* rhombohedral Mg4 N2 S1 (R$\bar{3}$m, #166): r2SCAN+rVV10 unit cell volume (hexagonal axes) 320.0 Å³, number of atoms in the cell 21
* rhombohedral As2 In5 N3 (R3m, #160): MACE-MPA-0 (machine-learned potential) unit cell volume (hexagonal axes) 628.3 Å³, number of formula units Z 3, volume per atom 20.94 Å³
* W8Pd (I4/mmm): EAM (force field) conventional cell volume 289.6 Å³, number of formula units Z 2, volume per atom 16.09 Å³
* C10H10Br6N2O2U (P-1): r2SCAN+rVV10 volume of the conventional unit cell 481.7 Å³, number of formula units Z 1, volume per atom 15.54 Å³